We ran HSE on orthorhombic ordered Cd<sub>0.6</sub>Hg<sub>0.4</sub>Se (space group Imm2, no. 44) and found that its lattice constant a is 4.361 Å, its lattice constant b is 21.80 Å, its lattice constant c is 6.154 Å, its density is 6.435 g/cm³ and its mean distance to the nearest neighbour is 2.665 Å.
When hexagonal ScTi<sub>5</sub> (space group P-62m, no. 189) is calculated with r²SCAN, the lattice constant a is 5.205 Å, the lattice constant c is 4.675 Å, the density is 4.303 g/cm³, the mean distance to the nearest neighbour is 2.898 Å and the mean distance from Ti to its 12 nearest neighbours is 2.954 Å.
We ran r²SCAN on Sb incorporated on the Ge sublattice (site 3 of 6) in triclinic Sn<sub>2</sub>SiGe<sub>3</sub> (space group P1, no. 1) (1 out of 12) and found that its lattice constant a is 4.239 Å, its lattice constant b is 7.360 Å, its lattice constant c is 11.19 Å, its mean distance from the doped site to its 4 nearest neighbours is 2.716 Å and its change in volume per atom is 3.109 %.
When tetragonal Y<sub>6</sub>In<sub>3</sub>O<sub>2</sub> (space group I4/mmm, no. 139) is calculated with r²SCAN, the lattice constant a is 4.686 Å, the lattice constant c is 24.66 Å, the density is 5.580 g/cm³, the mean distance to the nearest neighbour is 2.578 Å and the shortest distance between two atoms is 2.337 Å.
We ran r²SCAN on tetragonal ordered Mg<sub>0.5</sub>Zn<sub>0.5</sub>O (space group P4/nmm, no. 129) (-2% equibiaxial strain in (001)) and found that its lattice constant a is 2.939 Å, its lattice constant c is 8.639 Å, its density is 5.416 g/cm³, its mean distance to the nearest neighbour is 2.078 Å, its shortest distance from Zn to its first shell of neighbours is 2.078 Å and its longest distance from Zn to its first shell of neighbours is 2.205 Å.